compound  system  method  r2SCAN+G0W0 band gap with SOC [eV]  CBM exchange splitting Δ_ex (G₀W₀/r²SCAN + SOC) [eV]  energy of the lowest unoccupied d level above the conduction band minimum (G0W0 on r2SCAN, with SOC) [eV]
distorted infinite-layer CaFeO2  start: r²SCAN  spin-polarised G0W0 from r2SCAN (with r2SCAN+U's spin-orbit coupling added)  1.92  0.00  0.00